Calculations on Lu2ScTl3 [Cmmm] with r²SCAN yield a unit cell volume (Z = 2) of 293.2 Å³ and a volume per atom of 24.43 Å³.

With HSE06, we obtain for As4Br2Cl4F7K3O [P1] a unit cell volume of 570.4 Å³ and a number of atoms in the cell of 21.

Calculations on C2N5Ti7 [C2/m] with PBEsol yield a unit cell volume (Z = 2) of 265.2 Å³.

With AM05, we obtain for F8Mn3Ni [P2/m] a unit cell volume (Z = 1) of 145.7 Å³ and a volume per atom of 12.14 Å³.

Calculations on SbAs3Se6 [Cm] with r²SCAN+rVV10 yield a unit cell volume of 996.4 Å³ and a number of formula units Z of 4.

Calculations on Ge2Si3 [R3m] with PET-MAD-S 1.6 (machine-learned potential) yield a unit cell volume (hexagonal axes, 30 atoms) of 634.0 Å³.

With mBEEF, we obtain for AuCa2CuO4 [P4/mmm] a unit cell volume of 114.0 Å³ and a number of atoms in the cell of 8.

Calculations on CaLaAsS [R3m] with r²SCAN yield a unit cell volume (hexagonal axes, Z = 3) of 323.0 Å³ and a volume per atom of 26.92 Å³.

With r²SCAN, we obtain for LiN4Ta3 [Pmma] a unit cell volume (16 atoms) of 160.6 Å³.

With PBE, we obtain for cubic antiperovskite Ba3NSb [Pm-3m] a unit cell volume (5 atoms) of 171.2 Å³.

Calculations on C8Cr2Sr3 [R-3m] with r²SCAN yield a unit cell volume (hexagonal axes) of 576.4 Å³ and a number of atoms in the cell of 39.

Calculations on FePt (iron platinum) [R-3m] with EAM (force field) yield a unit cell volume (hexagonal axes, 6 atoms) of 75.82 Å³.

With r²SCAN, we obtain for NiSi2Tm [Cmcm] a unit cell volume (Z = 4) of 250.1 Å³ and a volume per atom of 15.63 Å³.

Calculations on AgCu2 [I4/mmm] with optPBE-vdW yield a unit cell volume (6 atoms) of 85.17 Å³.

With r²SCAN+U+rVV10, we obtain for Cl6Fe2Ni [I-42d] a unit cell volume (Z = 8) of 1517 Å³.

With PBEsol, we obtain for AgAuBInS4 [I-4] a unit cell volume (Z = 2) of 311.4 Å³.